Computed values

r2SCAN+rVV10 run on TlAl2Br8 [C2/m] finished: magnetic moment = 0.64 μB/formula unit
r2SCAN run on monoclinic TiAl3O6 [P2/c] finished: magnetic moment = 0.00 μB/formula unit
r2SCAN+rVV10 run on orthorhombic AcLuS3 [Pnma] finished: magnetic moment = 0.00 μB/formula unit
r2SCAN+rVV10 run on trigonal Bi2NdNa3 [P-3m1] (remark: 4f moments left out) finished: magnetic moment = 0.00 μB/formula unit
r2SCAN+rVV10 run on Ta4GeB [P4/mcc] finished: magnetic moment = 0.00 μB/formula unit
r2SCAN+rVV10 run on TaNi2Se3 [P21/m] (remark: the magnetic order is undecided) finished: magnetic moment = 0.00 μB/formula unit
r2SCAN+rVV10 run on monoclinic RbGeCl2F [P2_1/m] finished: magnetic moment = 0.00 μB/formula unit
r2SCAN+rVV10 run on K2In2Al3F13 [Cmmm] finished: magnetic moment = 0.00 μB/formula unit